Calculated properties

Task: estimate the r2SCAN result for MnGa (I-4m2, no. 119) (remark: not the ground state).
Answer: total magnetic moment 0.00 μB per formula unit